Calculated properties

We ran r²SCAN on Sn3 V1 (I4/mmm, tetragonal) and found that its mean atomic volume is 23 Å3/atom.

We ran r2SCAN+rVV10 with HSE06 band edges on monoclinic V2Se9(110)/tetragonal Rb2HgO2(001) and found that its barrier height for holes going from V2Se9 to Rb2HgO2 is 0.18 eV and its barrier height for electrons going from Rb2HgO2 to V2Se9 is -1.68 eV.